Simulation summary

Compound & Symmetry & Method & Result \\
\hline
monoclinic HfNbSn2S8 & Cm & PBE+D3(BJ) & volume of the unit cell 521.1 Å³; number of formula units Z 2 \\
monoclinic Sb2Se2BrCl & Pm & r2SCAN+D3(BJ) & conventional cell volume 174.6 Å³; number of formula units Z 1 \\
trigonal Rb3DyV2O8 & P-3m1 & DFT-r2SCAN & volume of the unit cell (14 atoms) 244.2 Å³; volume per atom 17.44 Å³ \\
tetragonal Pd2InO4 & I4_1/a & DFT-r2SCAN & cell volume V (Z = 4) 317.5 Å³ \\
hexagonal Ti4AuAsC2 & P-6m2 & MACE-MPA-0 (machine-learned potential) & cell volume 109.1 Å³; number of formula units Z 1; volume per atom 13.64 Å³ \\
orthorhombic Os2Si3 & Pbcn & DFT-HSE06 & unit cell volume (40 atoms) 554.0 Å³ \\
orthorhombic K2IrS2 & Immm & DFT-r2SCAN & cell volume 240.7 Å³; number of formula units Z 2; volume per atom 24.07 Å³ \\
trigonal ZrTaGaC & P3m1 & DFT-PBEsol & unit cell volume 241.7 Å³; number of atoms in the cell 16 \\
trigonal ordered CuAl0.25Ga0.75O2 & P-3m1 & DFT (LDA) & cell volume 167.3 Å³; number of atoms in the cell 16 \\
monoclinic La2Ni4Sb2CN & C2/m & DFT-HSE06 & cell volume 328.5 Å³; number of atoms in the cell 20 \\
trigonal CsMgTlCl6 & P312 & DFT-HSE06 & conventional cell volume (Z = 1) 303.3 Å³ \\
cubic TaMn4Cd & F-43m & MACE-MPA-0 (machine-learned potential) & volume of the unit cell (Z = 4) 323.1 Å³; volume per atom 13.46 Å³ \\